orthorhombic Ru₅IrGa₆ (Immm, orthorhombic), Mössbauer signal from 193Ir nuclei | r2SCAN | isomer shift at Ir nuclei with respect to a metallic Ir absorber -0.93 mm/s
tetragonal EuIr₂Ge₂ (I4/mmm, tetragonal), Mössbauer signal from 193Ir nuclei | r2SCAN | isomer shift at Ir nuclei with respect to a metallic Ir absorber -0.69 mm/s
SrIrF6 (Fm-3m), 193Ir Mössbauer spectrum | r2SCAN | isomer shift at Ir nuclei with respect to a metallic Ir absorber -1.76 mm/s
orthorhombic Y₂IrPdAl₄ (Amm2, orthorhombic), Mössbauer signal from 193Ir nuclei | r2SCAN | isomer shift at Ir nuclei with respect to a metallic Ir absorber 0.99 mm/s
LiIrTl2H6 (P-3m1), 193Ir Mössbauer spectrum | r2SCAN | isomer shift at Ir nuclei with respect to a metallic Ir absorber 0.52 mm/s
Mg2Ir2AgZn5 (P4/mbm), 193Ir Mössbauer spectrum | r2SCAN | isomer shift at Ir nuclei with respect to a metallic Ir absorber 0.12 mm/s
SrSnIrO6 (P-31c), 193Ir Mössbauer spectrum | r2SCAN | isomer shift at Ir nuclei with respect to a metallic Ir absorber 0.90 mm/s
tetragonal CaIr₂Al₂ (P4/mbm, tetragonal), Mössbauer signal from 193Ir nuclei | r2SCAN | isomer shift at Ir nuclei with respect to a metallic Ir absorber 0.40 mm/s